crystal  symmetry  theory  remark  incompressibility [GPa]  experiment
C22H28MnN4O6  P-1, no. 2  r²SCAN+rVV10  -  21  -
orthorhombic CuTe  -  r²SCAN+rVV10  -  29  -
Rh4NbZr5  P4/mmm, no. 123  DFT (r2SCAN)  -  162  -
Au3Zn7  C2/m  DFT (r2SCAN)  -  116  -
Mg3SrGeN4  I41/a, no. 88  DFT (r2SCAN)  -  121  -
Al12Ta  Im-3, no. 204  DFT (r2SCAN)  -  83  -
V3AlO6  Ia-3, no. 206  r²SCAN+U  -  216  -
ZnSrAsF  P4/nmm, no. 129  DFT (r2SCAN)  -  60  -
SnCrRu2  Fm-3m, no. 225  DFT (r2SCAN)  -  220  -
KLiPtF6  P312  DFT-PBEsol  -  28  -
brucite Mg(OH)2  P-3m1  BLYP  -  29  bulk modulus 39.6 GPa (brucite)
UIrGa  P-62m  DFT (r2SCAN)  -  149  -
CuPt5Si  P4/mmm, no. 123  PET-OMat-S (machine-learned potential)  -  212  -
FeMgB4  Cmmm, no. 65  DFT (r2SCAN)  -  207  -
Al3Ag2Ba  P6/mmm, no. 191  DFT (r2SCAN)  -  68  -
SrNiAgGe  P4/nmm  DFT (r2SCAN)  -  50  -
BiAgCaSr  F-43m, no. 216  DFT-PBEsol  -  39  -
IrCu3  I4132  DFT (r2SCAN)  -  208  -
PbBaOTe  Pnma, no. 62  r²SCAN+rVV10  -  35  -
Ir2Rh5Mn  I4/mmm, no. 139  DFT (r2SCAN)  -  262  -
PdCo3Fe2  P4mm, no. 99  SevenNet-0 (machine-learned potential)  doubtful: it relaxed to a cell whose proportions differ from the given one's by over 8%  105  -
Hf2TcIn  P4/mmm  r²SCAN+rVV10  -  146  -
CuNa2O2  Immm, no. 71  DFT (r2SCAN)  -  74  -
ScSb3Te6  R-3m  r²SCAN+rVV10  -  30  -